When rhombohedral In (indium metal) [R-3m, #166] is calculated with PBE, the volume of the conventional unit cell (hexagonal axes) is 248.5 Å³ and the number of atoms in the cell is 9.